Computed values

With HSE06+BSE, we obtain for Ruddlesden-Popper Ba2ZrO4 (space group I4/mmm) (+3% uniaxial strain along [001]) (remark: doubtful: the reference from which the result counts may be unsound) a binding energy E_b of the lowest-energy direct exciton of 0.503 eV.

Calculations on ScAl5N6 (space group P31m, #157) with HSE06+BSE yield a binding energy E_b of the lowest-energy direct exciton of 0.409 eV, an E_X (lowest bright state) of 4.843 eV and a n at 589 nm including e–h interaction of 2.272.

Calculations on RbSbF4 (space group C2, #5) with HSE06+BSE yield a binding energy E_b of the lowest-energy direct exciton of 1.731 eV, an E_X (lowest bright state) of 4.019 eV and a n at 589 nm including e–h interaction of 1.714.

With HSE06+BSE, we obtain for KAgC2 (space group P42/mmc, #131) a binding energy E_b of the lowest-energy direct exciton of 1.096 eV, an E_X (lowest bright state) of 2.987 eV, a reflectance (589 nm) of 13.41 % and a n(589 nm) of 2.156.